DFT results

compound & space group & method & width of hyperbolic range [eV] & mean interband ε2 from 800 to 2500 nm \\
\hline
Mg₂Ag₂Ga & Cmc2₁ & r2SCAN meta-GGA & 0.00 & 60 \\
Ba₂PdAl & R3m & r2SCAN+rVV10 & 0.00 & 28 \\
Y₄NiRh₃ & Pmmm & r2SCAN meta-GGA & 0.00 & 32 \\
Sc₄NiPd₂ & R-3m & r2SCAN meta-GGA & 0.00 & 39 \\
Pt3AgB & R-3m & r2SCAN meta-GGA & 0.00 & 39 \\
BaRhIn2 & Cmcm & r2SCAN meta-GGA & 0.00 & 31 \\
ErCd₃ & Cmcm & r2SCAN meta-GGA & 0.00 & 37 \\
Mg₃ZnSn₃ & Cmmm & r2SCAN meta-GGA & 0.00 & 43 \\
Ba4MgZn3 & P4/mmm & r2SCAN meta-GGA & 0.00 & 22 \\
SrPdPtAl₅ & Imm2 & r2SCAN meta-GGA & 0.00 & 35 \\
In₄SnBi & Pmma & r2SCAN meta-GGA & 0.00 & 77 \\
Ag₆Zn₅Ga & Cmmm & r2SCAN meta-GGA & 0.00 & 14 \\
Mg₁₀Zn₃Ga₃ & P-62m & r2SCAN meta-GGA & 0.00 & 82 \\
CaLaPdGa & Amm2 & r2SCAN meta-GGA & 0.00 & 39 \\
YPt2Zn2 & I4/mmm & r2SCAN meta-GGA & 0.00 & 37 \\
Sr₂Pd₃AuSn₄ & P-4m2 & r2SCAN meta-GGA & 0.00 & 34 \\
Ca₅In₂Ga₂ & Cmce & r2SCAN meta-GGA & 0.00 & 31 \\
Hf₂WRu₅B₂ & P4/mbm & r2SCAN meta-GGA & 0.00 & 13 \\
TaNb₂W & P4/mmm & r2SCAN meta-GGA & 0.00 & 12 \\
Ca₂NiZn & P2₁/m & r2SCAN meta-GGA & 0.00 & 26 \\
SrLa₃Ir₈ & R3m & r2SCAN meta-GGA & 0.00 & 62 \\
RhPd2Sb4 & C2/m & r2SCAN meta-GGA & 0.00 & 42 \\
GdPdTl & P-62m & r2SCAN meta-GGA & 0.00 & 30 \\
Ca2YSc & P4mm & r2SCAN meta-GGA & 0.00 & 36 \\